Calculated properties

Crystal & Symmetry & Functional & Number of 5p electrons per barium atom in filled states & Occupied Ba 5p band centre relative to EF [eV] & Number of 5d electrons per gold atom in filled states & Occupied Au 5d band centre relative to EF [eV] & Number of 4s electrons per gallium atom in filled states & Occupied Ga 4s band centre relative to EF [eV] \\
\hline
Ba₂Au₅Ga & I4mm, No. 107 & DFT (r2SCAN) & 6.0 & -14.12 & 9.8 & -4.58 & 1.4 & -6.87 \\